First-principles data

HSE06 predicts that C24H20N2O10Pb2 (P-1) has a calculated minimum direct band gap of 4.64 eV, a calculated band gap including spin-orbit coupling of 4.44 eV and a calculated direct gap Eg,dir with spin-orbit coupling included of 4.50 eV.